Simulation summary

| formula | symmetry | case | functional | metastable transition level (4+/3+) above E_v [eV] | metastable transition level (4+/3+) below E_c [eV] | metastable triple donor level (3+/2+) above E_v [eV] | metastable triple donor level (3+/2+) below E_c [eV] | metastable double donor level (2+/+) above E_v [eV] | metastable double donor level (2+/+) below E_c [eV] |
|---|---|---|---|---|---|---|---|---|---|
| monoclinic zirconium oxide | No. 14 | Cl_O-La_Zr pair | hybrid DFT (HSE06) | 0.71 | 4.50 | 0.30 | 4.91 | 0.79 | 4.42 |